Cu2ScSi2 in #139, Cu(2p3/2) photoemission peak by HSE06 → binding energy with respect to EF 931.44 eV